Simulation summary

1. lead(IV) oxide (space group #225), (111) surface: r2SCAN+rVV10 work function φ 7.2 eV